First-principles data

triclinic Eu₂Co(SO₄)₂(TeO₃)₂ in P1̄ | r2SCAN+U | site moments (Eu) 6.08 μB | site moments (Co) 2.43 μB
triclinic LiGeSe₂ in P1̄ | r2SCAN meta-GGA | elastic constant (C45) 1.5 GPa | elastic constant (C46) -3.7 GPa | elastic constant (C56) -0.1 GPa
orthorhombic MnCu₃Te₂Se₂ in Cmm2 | SevenNet-l3i5 (machine-learned potential) | bulk modulus 28 GPa
monoclinic BaY₄Si₅O₁₇ in P2₁/m, (010)-oriented surface, outermost layer a half layer of O, subsurface O and Y | r2SCAN meta-GGA | surface energy 1.33 J/m2
orthorhombic HfMnCoPt in Pmmm, -1% equibiaxial strain in (001) | PBEsol+SOC | net magnetic moment 0.94 μB/atom
tetragonal Al₂GeTe in I4̄2d, under 4 GPa | DFT (PBEsol) | volume 25.0 Å³/atom
orthorhombic Sc₄IrAl₃ in Pmmm, neutral Sc antisite on the Ir site, 32-atom host supercell | DFT (PBEsol) | density of states within about 0.4 eV of the Fermi level 0.626 states/eV per atom
Sr3YS4 in Cmmm | r2SCAN+rVV10 | unscreened plasma energy of free electrons 3.39 eV | least unscreened plasma energy over polarisations 3.20 eV | lowest plasmon 1.61 eV | width of clear window above plasmon 2.32 eV | sunlight absorbed by an opaque piece 67 % | daylight through a 10 nm film 95 %
hexagonal BaCo₂Si in P6₃/mmc | HSE12 | net magnetic moment 0.95 μB/atom
K2PbF4 in Pbam | r2SCAN meta-GGA | energy above hull 14 meV/atom | cohesive energy 3.91 eV/atom | density 4.46 g/cm³ | formation energy with spin-orbit coupling -2.709 eV/atom
CuAl2Se4 in P-42m | r2SCAN meta-GGA | absorption of a small sphere in water (400 to 700 nm) 2.9 μm²/μm³ | absorption of a small sphere in water (700 to 1350 nm) 17 μm²/μm³
non-crystalline La₂O₃, substitutional Ca on the La site, site average | HSE06 hybrid DFT (remark: this method failed its lab check; a learned potential made the glass) | transition level above valence band (0/-1) 0.73 eV | transition level below conduction band (0/-1) 4.03 eV
orthorhombic Sc₂NiPt₂Cu in Ibam | r2SCAN meta-GGA | reflectance (450 nm) 58 % | reflectance (550 nm) 59 % | reflectance (633 nm) 58 % | reflectance (650 nm) 57 %
monoclinic NiTcO₅ in C2/c | HSE06 hybrid DFT | theoretical least direct gap 2.27 eV
tetragonal RaZn₂As₂ in I4/mmm | r2SCAN shifted to the HSE06 gap | refractive index at long wavelengths 3.31 | electronic permittivity 11.0 | refractive index at 589 nm 3.80 | birefringence at long wavelengths 0.093 | birefringence at 589 nm 0.140 | onset of direct absorption at 1 per μm 1.02 eV
tetragonal Pb₄GeTe₅ in I4/mmm | HSE06 hybrid DFT | theoretical smallest direct gap 1.154 eV
TlCuZrF7 in Cmcm | r2SCAN meta-GGA | sizes of spin moments (with spin-orbit coupling, Cu) 0.80 μB
monoclinic ScGaAu₂O₆ in P2/m | SCAN+rVV10 | hole mass (harmonic mean over directions) 2.661 m_e | energy of mixing from ScAuO3 and GaAuO3 in the Cmmm structure 14.69 meV/atom
cubic BAs in F-43m | an optimally tuned hybrid with spin-orbit coupling | theoretical band gap 1.87 eV; vs expt.: band gap = 1.81 eV (cubic)
tetragonal VIr₅Ga₄ in P4/mmm | r2SCAN meta-GGA | states at the Fermi level 0.35 per eV per atom
orthorhombic Rb₂LiVO₄ in Cmc2₁, at a temperature of 300 K | r2SCAN meta-GGA | median speed (heat carriers) 1.8 km/s
orthorhombic Ba₄PtTi₂O₁₀ in Cmce, substitutional K on the Ba site, Wyckoff position 8f (0, 0.23, 0.1) | r2SCAN with HSE06 band edges (remark: further charges may be stable) | emission width at 300 K (electron capture at charge 0) 0.58 eV
monoclinic Ba₂TiOF₆ in Cc, at a temperature of 300 K | r2SCAN meta-GGA | lattice thermal conductivity (a) 1.5 W/(m K) | lattice thermal conductivity (b) 1.2 W/(m K) | lattice thermal conductivity (c) 2.0 W/(m K)
monoclinic RbGaCr₂O₈ in C2/m, missing O atom, Wyckoff 8j, x = 0.02, y = 0.25, z = 0.33, at equilibrium with the decomposition phases | r2SCAN with HSE06 band edges (remark: further charges may be stable) | formation energy with Fermi level at valence band top (charge +2) -1.92 eV | formation energy with Fermi level at valence band top (charge +1) -0.07 eV | formation energy with Fermi level at valence band top (charge 0) 3.48 eV